Simulation summary

TiTaGe2Si2 in F222 by PBEsol -> volume of the unit cell 357.4 Å³, number of atoms in the cell 24
monoclinic magnesium manganese fluoride MgMnF4 in P2_1/c by r2SCAN+U+rVV10 -> cell volume V (12 atoms) 141.8 Å³
trigonal Pt3CuAl2 intermetallic in P3m1 by EAM (force field) (remark: doubtful: it relaxed to a cell whose proportions differ from the given one's by over 8%) -> unit cell volume 87.58 Å³, number of atoms in the cell 6
rhombohedral CoIr3Sb4TeSe3 in R3 by PBEsol -> volume of the conventional unit cell (hexagonal axes) 714.0 Å³, number of atoms in the cell 36
cubic Ta3Mo intermetallic in Fm-3m by PBE -> volume of the conventional unit cell (Z = 4) 280.5 Å³
K4Pt2TeSe3 in Cm by MS-PBEl -> unit-cell volume 598.7 Å³, number of formula units Z 2, volume per atom 29.93 Å³
rhombohedral CoCm7Cl12 in R-3 by r2SCAN+U+rVV10 -> volume of the unit cell (hexagonal axes, 60 atoms) 1766 Å³
Cs2CuMnI6 in I4/mmm by r2SCAN -> unit cell volume 797.0 Å³, number of atoms in the cell 20
Zr2Ir3Al2 in R-3m by PBEsol -> unit cell volume (hexagonal axes, 21 atoms) 361.1 Å³
ikunolite (Bi4S3) in R-3m by r2SCAN+rVV10 -> volume of the unit cell (hexagonal axes) 598.3 Å³, number of formula units Z 3
cubic RhNiZn2 intermetallic in Fm-3m by PBEsol -> unit cell volume (Z = 4) 197.5 Å³
triclinic strontium chromium nitride Sr2CrN3 in P-1 by r2SCAN -> cell volume V (Z = 2) 186.6 Å³
trigonal tin platinum telluride Sn2PtTe6 in P-3m1 by rev-vdW-DF2 -> conventional cell volume (Z = 1) 260.8 Å³
cubic tungsten phosphide (WP) in Fm-3m by PBEsol -> cell volume (8 atoms) 119.1 Å³
L12 TaRh3 in Pm-3m by rVV10 -> cell volume 60.59 Å³, number of formula units Z 1
InSb in P4/nmm by r2SCAN (remark: doubtful: it relaxed to a cell whose proportions differ from the given one's by over 8%) -> volume of the unit cell 119.9 Å³, number of formula units Z 2
tetragonal barium calcium lead oxide BaCa2PbO in P4/mmm by revPBE+D3(BJ) -> conventional cell volume (5 atoms) 133.1 Å³
triclinic Rb2Cd2OSe2 in P-1 by PBEsol -> cell volume V 186.3 Å³, number of atoms in the cell 7, volume per atom 26.61 Å³
trigonal lead hafnium titanium oxide Pb3Hf2TiO9 in P3m1 by PBEsol (remark: doubtful) -> unit cell volume 201.5 Å³, number of atoms in the cell 15
Ru in Pm-3n by PET-OMat-S (machine-learned potential) -> volume of the unit cell 113.5 Å³, number of atoms in the cell 8, volume per atom 14.19 Å³
orthorhombic CsMoO2(AsO4) in Fddd by r2SCAN -> cell volume V 2406 Å³, number of atoms in the cell 144, volume per atom 16.71 Å³
tetragonal thallium niobate (TlNbO3) in P4mm by r2SCAN+rVV10 -> unit-cell volume 75.85 Å³, number of atoms in the cell 5
cubic molybdenum zinc silicide Mo6ZnSi in Pm-3 by HSE03 -> volume of the conventional unit cell (8 atoms) 116.5 Å³
hexagonal SrFBr in P6_3/mmc by PBE -> unit cell volume (6 atoms) 142.4 Å³, volume per atom 23.73 Å³